| crystal | space group | theory | unit cell volume [Å³] | number of atoms in the cell |
|---|---|---|---|---|
| Ag | Fm-3m | r²SCAN+rVV10 | 67.65 | 4 |